Cs3LaI4Br2 [P4_2/m, no. 84] was studied in r2SCAN+rVV10, where its unit-cell volume equals 922.4 Å³, its number of atoms in the cell equals 20 and its volume per atom equals 46.12 Å³. Within rVV10, C2H3N5O2 [P2_12_12_1, no. 19] is found to have a volume of the unit cell of 456.7 Å³ and a number of formula units Z of 4.